1. triclinic AuGe2BO6 (P-1, #2): r²SCAN average volume per atom 11.2 Å^3/atom
2. CoNi2Sn3 (P-3m1): r²SCAN average volume per atom 15.5 Å^3/atom
3. orthorhombic NaRuFeP2 (F222, #22), F222 order: GGA-PBEsol (remark: doubtful: it relaxed to a cell whose proportions differ from the given one's by over 8%) average volume per atom 14.3 Å^3/atom
4. hexagonal WMo3Te4S4 (P-6m2, #187): r2SCAN+rVV10 average volume per atom 21.5 Å^3/atom